Formula	Space group	Theory	Remark	Result
cubic SrSi₂S₅	Fd3̄m, #227	r²SCAN	-	volume of the unit cell 3063 Å³; number of atoms in the cell 128
Y2O3	R-3c	PET-OMAD-S+D3(BJ) (machine-learned potential)	-	volume of the unit cell (hexagonal axes, 30 atoms) 420.0 Å³; volume per atom 14.00 Å³
rhombohedral SrMg₂Au₂Sn₂	R3̄m, #166	r²SCAN	-	cell volume (hexagonal axes, Z = 3) 502.0 Å³
trigonal FeCoPd	P3m1, #156	EAM (force field)	-	unit cell volume 38.08 Å³; number of formula units Z 1
cubic RuRhGaSi	F4̄3m, #216	r²SCAN	-	unit-cell volume 207.5 Å³; number of atoms in the cell 16
hexagonal Er₂NiAs₂	P6₃/mmc, #194	GGA-PBE	-	unit-cell volume 202.7 Å³; number of formula units Z 2
tetragonal K₂GeCl₆	I4/m, #87	r²SCAN	-	unit cell volume 469.7 Å³; number of formula units Z 2; volume per atom 26.09 Å³
monoclinic BaSrCuAsO	Pm, #6	HSE	-	cell volume 229.8 Å³; number of atoms in the cell 10
rhombohedral Y₆WO₁₂	R3̄, #148	BEEF-vdW	-	unit-cell volume (hexagonal axes) 791.7 Å³; number of atoms in the cell 57; volume per atom 13.89 Å³
MgS	P63mc	GGA-PBE	-	volume of the conventional unit cell (12 atoms) 277.4 Å³
MnPt	Pmma	PET-OMat-S (machine-learned potential)	doubtful: it relaxed to a cell whose proportions differ from the given one's by over 8%	unit-cell volume (Z = 2) 60.85 Å³
Hf2ZrNi4Ge2Si2	Imm2	r²SCAN	-	unit cell volume (Z = 2) 315.3 Å³
orthorhombic NaC₇	Cmmm, #65	r2SCAN+rVV10	-	cell volume (Z = 4) 345.3 Å³
Li6Cl2IBr3	P1	r²SCAN	-	unit-cell volume (Z = 1) 295.1 Å³
orthorhombic ScTiPt₂	Amm2, #38	MACE-MPA-0 (machine-learned potential)	-	unit-cell volume (8 atoms) 138.0 Å³
orthorhombic YRu₃O₉	Cmc2₁, #36	r2SCAN+rVV10	-	unit cell volume 1286 Å³; number of atoms in the cell 104
hexagonal Bi₃(TeO₆)(BO₃)	P6₃, #173	vdW-DF-cx	-	unit cell volume (Z = 2) 388.9 Å³
Ho6IrO12	R-3	r²SCAN	-	cell volume V (hexagonal axes) 754.1 Å³; number of formula units Z 3
orthorhombic Cs₄Br₂IClF₄	Amm2, #38	LDA	-	unit cell volume (24 atoms) 675.1 Å³; volume per atom 28.13 Å³
trigonal Ta₂Zr₂CN	P3m1, #156	r²SCAN	-	conventional cell volume (Z = 1) 89.91 Å³
rhombohedral LiF₃	R3̄m, #166	r²SCAN	doubtful: two programs disagree under PBEsol	unit cell volume (hexagonal axes) 123.3 Å³; number of formula units Z 3
LiBe2FeO4	R-3m	r2SCAN+U	-	unit cell volume (hexagonal axes) 193.9 Å³; number of atoms in the cell 24
monoclinic CoNi₅	P2/m, #10	GGA-PBEsol	-	unit-cell volume 62.20 Å³; number of atoms in the cell 6
Hf2CAs	P63/mmc	LAK	-	cell volume (Z = 2) 129.0 Å³
tetragonal calcium silicon nitride	I4̄2d, #122	HSE12	-	cell volume V 190.8 Å³; number of atoms in the cell 16
trigonal HfZrCN	P3m1, #156	PW91	-	unit cell volume (Z = 1) 49.95 Å³
rhombohedral LiFeC₂O₆	R3̄, #148	r²SCAN	not the ground state	cell volume V (hexagonal axes) 277.1 Å³; number of atoms in the cell 30; volume per atom 9.237 Å³
CdGaAsS	R3m	HSE	-	volume of the unit cell (hexagonal axes, 12 atoms) 288.6 Å³
tetragonal CdInGaSe₄	I4̄, #82	PET-OMAD-S+D3(BJ) (machine-learned potential)	-	unit cell volume (14 atoms) 351.5 Å³
rhombohedral Mg₂Zn₃STe₄	R3m, #160	GGA-PBEsol	-	unit cell volume (hexagonal axes) 843.0 Å³; number of formula units Z 3
fcc technetium	-	AM05	-	unit cell volume (4 atoms) 55.87 Å³
hexagonal WMnP₂	P6₃/mmc, #194	r²SCAN	-	unit-cell volume (8 atoms) 111.7 Å³; volume per atom 13.96 Å³